{"compound": "La-Ru-Pd compound La₃Ru₂Pd", "space_group": "P4/mmm", "method": "r2SCAN", "energy above hull [meV/atom]": 107, "cohesive energy [eV/atom]": 5.08, "states at Fermi level [per eV per atom]": 0.40, "unenhanced Sommerfeld coefficient [mJ/(mol K²)]": 5.64, "density [g/cm³]": 8.71}
{"compound": "potassium tin selenide (K₂SnSe₃)", "space_group": "P1̄", "method": "r2SCAN+rVV10", "vibrational entropy (50 K) [J/(mol K)]": 51.0, "vibrational entropy (100 K) [J/(mol K)]": 117.6, "vibrational entropy (200 K) [J/(mol K)]": 207.0, "vibrational entropy (298 K) [J/(mol K)]": 264.0, "vibrational entropy (600 K) [J/(mol K)]": 366.6, "vibrational entropy (1000 K) [J/(mol K)]": 442.8}
{"compound": "Al₃BC", "space_group": "P6₃cm", "method": "r2SCAN, harmonic", "ratio of the lowest phonon gap's upper edge to its lower (1 if there is no gap) by r2SCAN": 1.02, "zero-point energy by r2SCAN [meV per atom]": 83.4, "vibrational entropy at 298 K by r2SCAN [J/(mol K)]": 65.0}
{"compound": "V₈C₂N", "space_group": "C2/m", "method": "r2SCAN", "energy above hull [meV/atom]": 66, "cohesive energy [eV/atom]": 5.77, "states at Fermi level [per eV per atom]": 0.58, "unenhanced Sommerfeld coefficient [mJ/(mol K²)]": 15.1, "density [g/cm³]": 5.93}
{"compound": "gallium aluminum phosphide (GaAl₅P₆)", "space_group": "C222", "method": "PBEsol", "lowest optical phonon at the zone centre (negative if imaginary) [cm⁻¹]": 108.2, "mean linear thermal expansion coefficient at 300 K [10⁻⁶/K]": 3.159, "mean Grüneisen parameter at 300 K": 0.485, "heat capacity at constant pressure at 300 K [J/(mol K)]": 250.3, "entropy at 298.15 K [J/(mol K)]": 264.2}
{"compound": "L12 VPd₃", "system": "ε_[111] = +0.75%, uniaxial", "method": "PBEsol+DMFT", "remark": "not the ground state", "electronic heat capacity coefficient γ [mJ/(mol K²)]": 73.72}
{"compound": "Nb-Al compound Nb₈Al", "space_group": "Fmmm", "method": "r2SCAN", "energy above hull [meV/atom]": 54, "cohesive energy [eV/atom]": 6.18, "states at Fermi level [per eV per atom]": 0.94, "unenhanced Sommerfeld coefficient [mJ/(mol K²)]": 19.89, "density [g/cm³]": 7.98}
{"compound": "ordered In₀.₅Al₀.₅P₀.₅As₀.₅", "space_group": "P3m1", "method": "PBEsol", "lowest optical phonon at the zone centre (negative if imaginary) [cm⁻¹]": 57.33, "mean linear thermal expansion coefficient at 300 K [10⁻⁶/K]": 3.870, "thermal expansion coefficient across the c axis at 300 K [10⁻⁶/K]": 3.839, "thermal expansion coefficient along the c axis at 300 K [10⁻⁶/K]": 3.934, "mean Grüneisen parameter at 300 K": 0.522, "heat capacity at constant pressure at 300 K [J/(mol K)]": 44.76}
{"compound": "Cr-Pd-Ga compound CrPd₁₄Ga", "space_group": "P4/mmm", "method": "r2SCAN", "energy above hull [meV/atom]": 16, "cohesive energy [eV/atom]": 4.14, "states at Fermi level [per eV per atom]": 1.27, "unenhanced Sommerfeld coefficient [mJ/(mol K²)]": 47.7, "density [g/cm³]": 11.31}
{"compound": "Mo₄Cr₃WMn₄Ga₄", "space_group": "P4̄3m", "method": "PBEsol+DMFT", "electronic heat capacity coefficient γ [mJ/(mol K²)]": 114.88}
{"compound": "chromium palladium hydride (CrPd₃H)", "space_group": "Pm3̄m", "method": "r2SCAN", "energy above hull [meV/atom]": 0.0, "cohesive energy [eV/atom]": 3.77, "states at Fermi level [per eV per atom]": 0.58, "unenhanced Sommerfeld coefficient [mJ/(mol K²)]": 6.85, "density [g/cm³]": 9.96}
{"compound": "vanadium zinc germanide (V₁₂Zn₃Ge)", "space_group": "Pmmm", "method": "r2SCAN", "cohesive energy [eV/atom]": 4.13, "states at Fermi level [per eV per atom]": 0.91, "unenhanced Sommerfeld coefficient [mJ/(mol K²)]": 34.4, "density [g/cm³]": 6.65}
{"compound": "Hf₄BC₂", "space_group": "Cmcm", "method": "r2SCAN", "energy above hull [meV/atom]": 85, "cohesive energy [eV/atom]": 7.50, "states at Fermi level [per eV per atom]": 0.42, "unenhanced Sommerfeld coefficient [mJ/(mol K²)]": 6.86, "density [g/cm³]": 12.45, "formation energy with spin-orbit coupling [eV/atom]": -0.810}
{"compound": "Cr-Fe-Al compound CrFe₄Al₃", "space_group": "P4/mmm", "method": "r2SCAN", "energy above hull [meV/atom]": 160, "cohesive energy [eV/atom]": 4.18, "states at Fermi level [per eV per atom]": 0.61, "unenhanced Sommerfeld coefficient [mJ/(mol K²)]": 11.52, "density [g/cm³]": 6.07}
{"compound": "manganese cobalt boride (MnCoB₂)", "space_group": "Pmc2₁", "system": "at 6 gigapascals", "method": "PBEsol+DMFT", "electronic heat capacity coefficient γ [mJ/(mol K²)]": 15.608}
{"compound": "Sr₇Mg₅Cd₁₂SbAs₁₅", "space_group": "P3m1", "system": "element: Mg", "method": "a learned potential, harmonic, at constant volume, without any electrons' part, on a structure that the potential relaxed and DFT didn't", "harmonic heat capacity at 298 K by a learned potential [J/(mol K)]": 960}